First-principles data

MgBeSb<sub>4</sub> [F222] was studied in r2SCAN+rVV10, where its unit-cell volume equals 642.2 Å³ and its number of atoms in the cell equals 24.

Within PBEsol, FePd<sub>2</sub>Cu [P4/mmm] is found to have a volume of the unit cell (4 atoms) of 52.51 Å³.

InAlSeS<sub>2</sub> [Cmc2<sub>1</sub>] was studied in HSE06, where its cell volume (Z = 4) equals 510.8 Å³.

Within LDA, Sn<sub>7</sub>Si<sub>3</sub> [R3m] is found to have a unit cell volume (hexagonal axes) of 857.1 Å³ and a number of formula units Z of 3.

Within HSE06, Cs2SrBe2F8 [R-3m] is found to have a cell volume V (hexagonal axes) of 642.8 Å³, a number of atoms in the cell of 39 and a volume per atom of 16.48 Å³.

Na<sub>2</sub>Cd<sub>3</sub>SnAs<sub>4</sub> [Cm] was studied in r2SCAN+rVV10, where its unit cell volume equals 492.6 Å³ and its number of formula units Z equals 2.

Within PET-OMAD-S (machine-learned potential), ZrMoW [Imma] is found to have a volume of the unit cell of 215.7 Å³ and a number of atoms in the cell of 12.

thortveitite (Sc2Si2O7) [C2/m] was studied in PBEsol, where its cell volume V equals 252.0 Å³ and its number of atoms in the cell equals 22.

Ge<sub>4</sub>S<sub>2</sub>SeTe [R3m] was studied in PET-OMat-S (machine-learned potential), where its unit cell volume (hexagonal axes) equals 566.6 Å³ and its number of atoms in the cell equals 24.

Within r2SCAN, Zr<sub>2</sub>Ge [Pnma] is found to have a unit cell volume (Z = 4) of 245.2 Å³.

Within WC, NaBr2F [P4/mmm] is found to have a unit cell volume (4 atoms) of 95.15 Å³.

KTlOSe [Pmm2] was studied in SevenNet-0 (machine-learned potential), where its cell volume V (Z = 1) equals 113.3 Å³ and its volume per atom equals 28.33 Å³.